Compound  Symmetry  Method  Remark  Result
Li2Al2TeO7  R32  r²SCAN+rVV10  -  magnetic moment 0.00 μB/formula unit
KNb$_{2}$S$_{4}$  No. 44  r2SCAN meta-GGA  -  total magnetic moment 0.00 μB per formula unit
Co$_{3}$Ir  No. 194  r2SCAN meta-GGA  -  total spin moment 6.5 μB per formula unit
LiCrS$_{2}$  No. 164  DFT-LDA  not the ground state  magnetic moment 2.98 μB/formula unit
Mg$_{2}$Co  No. 140  DFT (PBE)  -  total magnetic moment per formula unit 1.01 Bohr magnetons
Ca4H6O  P63mc  HSE06 hybrid DFT  -  total magnetic moment per formula unit 0.00 Bohr magnetons
HfSnO$_{4}$  No. 13  HSE06 hybrid DFT  -  magnetic moment 0.00 μB/formula unit
BiScSe$_{2}$  No. 166  r²SCAN+rVV10  -  magnetic moment 0.00 μB per formula unit
ZrNbC2  P4/mmm  r2SCAN meta-GGA  -  total magnetic moment 0.00 μB/formula unit
LiFeI$_{4}$  No. 112  r²SCAN+U+rVV10  -  magnetic moment 0.00 μB/formula unit
K$_{2}$PbH$_{2}$S$_{3}$  No. 8  r²SCAN+rVV10  -  total magnetic moment per formula unit 0.00 μB
TaV2Ru3  P4/mmm  r2SCAN meta-GGA  -  net magnetic moment 0.00 μB per formula unit
Cs$_{2}$RbVOF$_{5}$  No. 107  DFT (PBEsol)  -  net magnetic moment 1.0 μB per formula unit
MnCu$_{5}$Sb  No. 123  PBEsol+SOC  another spin order may be lower  magnetic moment per formula unit 4.09 μB
KTi₂TaO₆  P4mm, No. 99  DFT (PBE)  not the ground state  total magnetic moment per formula unit 1.58 μB
Tl$_{2}$NiMnBr$_{6}$  No. 127  r²SCAN+U+rVV10  -  total magnetic moment 0.00 μB/formula unit
RuFe$_{4}$B$_{2}$Si  No. 140  DFT (PBE)  another spin order may be lower  total magnetic moment per formula unit 7.4 Bohr magnetons
Sr$_{2}$ReCdO$_{6}$  No. 225  r2SCAN meta-GGA  another spin order may be lower  net moment 1.0 μB/formula unit
CsCdTe$_{2}$  No. 14  r²SCAN+rVV10  -  magnetic moment 0.00 μB/formula unit
LaMnN$_{2}$  No. 1  r2SCAN meta-GGA  -  total magnetic moment 0.00 μB per formula unit
AlSiTe$_{3}$  No. 162  r²SCAN+rVV10  -  magnetic moment per formula unit 0.00 μB
Fe$_{2}$PtPd  No. 47  BLYP  another spin order may be lower  net magnetic moment 6.50 μB per formula unit
MnPdNi  No. 187  AM05  another spin order may be lower  total magnetic moment per formula unit 4.60 Bohr magnetons
Mg$_{4}$Sb$_{2}$S  No. 160  r2SCAN meta-GGA  -  magnetic moment 0.00 μB/formula unit
Sc2ZrSiO4(AsO4)2  Imma  r2SCAN meta-GGA  -  magnetic moment per formula unit 0.00 μB
Ba3RuTi2O9  P4/mmm  LAK  doubtful; another spin order may be lower  net magnetic moment 2.03 μB/formula unit
ScAcO$_{3}$  No. 167  r2SCAN meta-GGA  -  net magnetic moment 0.00 μB per formula unit
Cu$_{2}$ZnV$_{3}$O$_{8}$  No. 12  PBE+U  another spin order may be lower  total spin moment 0.99 μB/formula unit
MnFePt2  P4/mmm  r2SCAN meta-GGA  -  total magnetic moment per formula unit 3.7 Bohr magnetons
HgSb2S4  C2/m  r²SCAN+rVV10  -  net moment per formula unit 0.00 μB
Li$_{2}$MoO$_{4}$  No. 4  DFT (PBE)  -  magnetic moment 0.00 μB/formula unit
Co2PtNi3  P3m1  DFT (PBEsol)  another spin order may be lower  total magnetic moment per formula unit 5.70 Bohr magnetons